At the r2SCAN + spin-orbit coupling level, electrons in SrP₃ in C2/m (remark: The undoped crystal's own electrons and holes change the coefficient by 10 μV/K or more up to 10¹⁸ per cm³ at 600 K and up to 10¹⁹ at 900 K, and the second set's often at heavier doping and lower temperature too. Those values hang on the gap, and on giving electrons and holes the same relaxation time. r2SCAN usually makes a gap too narrow. HSE06 gives these bands a gap of 0.96 eV) shows a maximum PF/τ at room temperature of 8.1 ×10¹⁰ W/(m K² s), a maximum PF/τ at 600 K of 23 ×10¹⁰ W/(m K² s) and a maximum PF/τ at 900 K of 37 ×10¹⁰ W/(m K² s).
According to r2SCAN + spin-orbit coupling, electrons in BaZrV2O8 in P-3m1 has a maximum PF/τ at room temperature of 9.9 ×10¹⁰ W/(m K² s), a maximum PF/τ at 600 K of 24 ×10¹⁰ W/(m K² s) and a maximum PF/τ at 900 K of 33 ×10¹⁰ W/(m K² s).
According to HSE06 + spin-orbit coupling, electrons in BaMg2O3 in Immm has a (S²σ/τ)_max at room temperature subject to abs(S) ≥ 100 μV/K of 3.4 ×10¹⁰ W/(m K² s) and a (S²σ/τ)_max at T = 600 K subject to abs(S) ≥ 100 μV/K of 13 ×10¹⁰ W/(m K² s).
At the HSE06 + spin-orbit coupling level, holes in barium tetragermanate-type BaSi₄O₉ in P321 shows a maximum PF/τ at room temperature of 11 ×10¹⁰ W/(m K² s), a maximum PF/τ at 600 K of 17 ×10¹⁰ W/(m K² s) and a maximum PF/τ at 900 K of 19 ×10¹⁰ W/(m K² s).
According to HSE06 + spin-orbit coupling, electrons in Cs₂Li₂GeO₄ in P-1 has a maximum PF/τ at room temperature of 2.6 ×10¹⁰ W/(m K² s), a maximum PF/τ at 600 K of 7.3 ×10¹⁰ W/(m K² s) and a maximum PF/τ at 900 K of 13 ×10¹⁰ W/(m K² s).
At the r2SCAN + spin-orbit coupling level, holes in Ru₂TiGe in Fm-3m (remark: The undoped crystal's own electrons and holes change the coefficient by 10 μV/K or more up to 10¹⁹ per cm³ at 300 K, up to 10¹⁹ at 600 K and up to 10²⁰ at 900 K, and the second set's often at heavier doping and lower temperature too. Those values hang on the gap, and on giving electrons and holes the same relaxation time. HSE06 gives these bands a gap of 0.69 eV) shows a maximum PF/τ at room temperature of 5.7 ×10¹⁰ W/(m K² s), a maximum PF/τ at 600 K of 15 ×10¹⁰ W/(m K² s) and a maximum PF/τ at 900 K of 24 ×10¹⁰ W/(m K² s).
At the HSE06 + spin-orbit coupling level, holes in GaAl2Sb3 in Cc shows a (S²σ/τ)_max at T = 600 K subject to abs(S) ≥ 100 μV/K of 15 ×10¹⁰ W/(m K² s) and a (S²σ/τ)_max at T = 900 K subject to abs(S) ≥ 100 μV/K of 32 ×10¹⁰ W/(m K² s).
According to r2SCAN + spin-orbit coupling, holes in InSiTe₃ in P-31m (remark: The undoped crystal's own electrons and holes change the coefficient by 10 μV/K or more up to 10¹⁸ per cm³ at 600 K and up to 10¹⁹ at 900 K, and the second set's often at heavier doping and lower temperature too. Those values, of which some even have their sign reversed, hang on the gap, and on giving electrons and holes the same relaxation time. r2SCAN usually makes a gap too narrow. HSE06 gives these bands a gap of 0.81 eV) has a (S²σ/τ)_max at room temperature subject to abs(S) ≥ 100 μV/K of 9.9 ×10¹⁰ W/(m K² s).
According to HSE06 + spin-orbit coupling, holes in AlRhO₃ in P6₃/mmc (remark: The holes are so heavy that they may hop rather than move in bands, which the calculation assumes) has a maximum PF/τ at room temperature of 29 ×10¹⁰ W/(m K² s), a maximum PF/τ at 600 K of 31 ×10¹⁰ W/(m K² s) and a maximum PF/τ at 900 K of 28 ×10¹⁰ W/(m K² s).
According to r2SCAN + spin-orbit coupling, electrons in PbZrO₃ in P4mm has a maximum PF/τ at room temperature of 2.5 ×10¹⁰ W/(m K² s), a maximum PF/τ at 600 K of 6.9 ×10¹⁰ W/(m K² s) and a maximum PF/τ at 900 K of 12 ×10¹⁰ W/(m K² s).
At the HSE06 + spin-orbit coupling level, holes in ordered Hg₀.₅Cd₀.₅Se₀.₅S₀.₅ in R3m shows a maximum PF/τ at room temperature of 5.1 ×10¹⁰ W/(m K² s), a maximum PF/τ at 600 K of 17 ×10¹⁰ W/(m K² s) and a maximum PF/τ at 900 K of 34 ×10¹⁰ W/(m K² s).
According to HSE06 + spin-orbit coupling, electrons in CaMg₂P₂ in P-3m1 has a maximum PF/τ at room temperature of 19 ×10¹⁰ W/(m K² s), a maximum PF/τ at 600 K of 48 ×10¹⁰ W/(m K² s) and a maximum PF/τ at 900 K of 80 ×10¹⁰ W/(m K² s).
At the HSE06 + spin-orbit coupling level, electrons in SrCa₅S₆ in C2/m shows a maximum PF/τ at room temperature of 11 ×10¹⁰ W/(m K² s), a maximum PF/τ at 600 K of 29 ×10¹⁰ W/(m K² s) and a maximum PF/τ at 900 K of 50 ×10¹⁰ W/(m K² s).
At the HSE06 level, electrons in TmCuGe in P63/mmc shows a maximum PF/τ at room temperature of 2.7 ×10¹⁰ W/(m K² s), a maximum PF/τ at 600 K of 11 ×10¹⁰ W/(m K² s) and a maximum PF/τ at 900 K of 22 ×10¹⁰ W/(m K² s).
At the r2SCAN + spin-orbit coupling level, electrons in Rb2TiSi3O9 in P63/m (remark: The electrons are so heavy that they may hop rather than move in bands, which the calculation assumes) shows a maximum PF/τ at room temperature of 25 ×10¹⁰ W/(m K² s), a maximum PF/τ at 600 K of 26 ×10¹⁰ W/(m K² s) and a maximum PF/τ at 900 K of 22 ×10¹⁰ W/(m K² s).
According to r2SCAN + spin-orbit coupling, holes in CaSnN₂ in R-3m has a maximum PF/τ at room temperature of 51 ×10¹⁰ W/(m K² s), a maximum PF/τ at 600 K of 110 ×10¹⁰ W/(m K² s) and a maximum PF/τ at 900 K of 140 ×10¹⁰ W/(m K² s).
At the HSE06 + spin-orbit coupling level, electrons in antiperovskite Sr3SbN in Pm-3m shows a maximum PF/τ at room temperature of 4.7 ×10¹⁰ W/(m K² s), a maximum PF/τ at 600 K of 13 ×10¹⁰ W/(m K² s) and a maximum PF/τ at 900 K of 23 ×10¹⁰ W/(m K² s).
According to r2SCAN + spin-orbit coupling, holes in Ba(ClO₃)₂·H₂O in C2/c (remark: The holes are so heavy that they may hop rather than move in bands, which the calculation assumes) has a maximum PF/τ at room temperature of 12 ×10¹⁰ W/(m K² s), a maximum PF/τ at 600 K of 12 ×10¹⁰ W/(m K² s) and a maximum PF/τ at 900 K of 11 ×10¹⁰ W/(m K² s).
According to HSE06 + spin-orbit coupling, holes in Hf(AsO4)F in C2/m (remark: The holes are so heavy that they may hop rather than move in bands, which the calculation assumes) has a maximum PF/τ at room temperature of 15 ×10¹⁰ W/(m K² s), a maximum PF/τ at 600 K of 18 ×10¹⁰ W/(m K² s) and a maximum PF/τ at 900 K of 19 ×10¹⁰ W/(m K² s).
According to r2SCAN + spin-orbit coupling, electrons in ordered GeTe₀.₈₇₅Se₀.₁₂₅ in R3m (remark: The undoped crystal's own electrons and holes change the coefficient by 10 μV/K or more up to 10¹⁹ per cm³ at 600 K and up to 10¹⁹ at 900 K, and the second set's often at heavier doping and lower temperature too. Those values, of which some even have their sign reversed, hang on the gap, and on giving electrons and holes the same relaxation time. r2SCAN usually makes a gap too narrow. HSE06 gives these bands a gap of 0.52 eV) has a maximum PF/τ at room temperature of 20 ×10¹⁰ W/(m K² s), a maximum PF/τ at 600 K of 73 ×10¹⁰ W/(m K² s) and a maximum PF/τ at 900 K of 140 ×10¹⁰ W/(m K² s).
According to r2SCAN + spin-orbit coupling, holes in Ba2HfTe2S2 in I4/mmm (remark: The undoped crystal's own electrons and holes change the coefficient by 10 μV/K or more up to 10¹⁸ per cm³ at 300 K, up to 10¹⁹ at 600 K and up to 10²⁰ at 900 K, and the second set's often at heavier doping and lower temperature too. Those values, of which some even have their sign reversed, hang on the gap, and on giving electrons and holes the same relaxation time. r2SCAN usually makes a gap too narrow. HSE06 gives these bands a gap of 0.56 eV) has a maximum PF/τ at room temperature of 4.0 ×10¹⁰ W/(m K² s) and a maximum PF/τ at 900 K of 22 ×10¹⁰ W/(m K² s).
At the r2SCAN + spin-orbit coupling level, electrons in BiZnInS₄ in Imma (remark: The undoped crystal's own electrons and holes change the coefficient by 10 μV/K or more up to 10¹⁸ per cm³ at 900 K, and the second set's often at heavier doping and lower temperature too. Those values hang on the gap, and on giving electrons and holes the same relaxation time. r2SCAN usually makes a gap too narrow. HSE06 gives these bands a gap of 1.20 eV) shows a (S²σ/τ)_max at room temperature subject to abs(S) ≥ 100 μV/K of 2.1 ×10¹⁰ W/(m K² s), a (S²σ/τ)_max at T = 600 K subject to abs(S) ≥ 100 μV/K of 6.6 ×10¹⁰ W/(m K² s) and a (S²σ/τ)_max at T = 900 K subject to abs(S) ≥ 100 μV/K of 19 ×10¹⁰ W/(m K² s).
According to HSE06 + spin-orbit coupling, holes in BiGaS₃ in Ama2 has a maximum PF/τ at room temperature of 14 ×10¹⁰ W/(m K² s), a maximum PF/τ at 600 K of 26 ×10¹⁰ W/(m K² s) and a maximum PF/τ at 900 K of 36 ×10¹⁰ W/(m K² s).
According to r2SCAN + spin-orbit coupling, electrons in Sr₂LaBiO₆ in R-3 has a maximum PF/τ at room temperature of 10 ×10¹⁰ W/(m K² s), a maximum PF/τ at 600 K of 28 ×10¹⁰ W/(m K² s) and a maximum PF/τ at 900 K of 42 ×10¹⁰ W/(m K² s).